First-principles data

triclinic C<sub>10</sub>H<sub>14</sub>MgN<sub>4</sub>O<sub>8</sub> (P-1), under biaxial strain of -1.5% in the (001) plane | rVV10 | calculated E<sub>g</sub>^dir 3.108 eV